{"compound": "In4SnSe8", "space_group": "R3m", "method": "r2SCAN+rVV10", "modulus of rigidity [GPa]": 16.2, "elastic modulus [GPa]": 43.6, "Poisson ratio (ν)": 0.35, "mass per unit volume [g/cm3]": 5.75, "K [GPa]": 47.9, "universal anisotropy": 3.4}